DFT results

## CsNiNp$_{2}$S$_{4}$ in #63
r²SCAN results
net spin moment: 0.9 μ_B/atom

## O$_{9}$S$_{2}$Sb$_{2}$ in #92
HSE06 results
net spin moment: 0.0 μ_B/atom

## Fe4CoPt3 in I4/mmm
r²SCAN results
net spin moment: 1.9 μ_B/atom

## AuCrS₂ in R3m
r²SCAN results
net spin moment: 0.0 μ_B/atom

## CoCr$_{2}$CuTe$_{6}$ in #115
r2SCAN+rVV10 results
remark: the magnetic order is undecided
net spin moment: 0.5 μ_B/atom

## Sc4CoAg3 in P4/mmm
EV93 results
net spin moment: 0.1 μ_B/atom

## Ir$_{2}$MnNa$_{2}$S$_{6}$ in #12
r²SCAN results
net spin moment: 0.0 μ_B/atom

## FeLi$_{2}$O$_{8}$W$_{2}$ in #2
r2SCAN+U results
net spin moment: 0.0 μ_B/atom